First-principles data

1. Sc2FeAgC (P4/mmm, #123): r²SCAN mean interband ε2 from 800 to 2500 nm 23
2. MgPd5Se (P4/mmm, #123): r²SCAN mean interband ε2 from 800 to 2500 nm 45